First-principles data

DFT (r2SCAN) predicts that MnFePtGa (space group Imm2, #44) has a sizes of spin moments (with spin-orbit coupling, Mn) of 3.83 μB and a sizes of spin moments (with spin-orbit coupling, Fe) of 2.76 μB.
DFT (r2SCAN) predicts that Nb5VW2 (space group I4/mmm, #139) has a sizes of spin moments (with spin-orbit coupling, V) of 1.40 μB.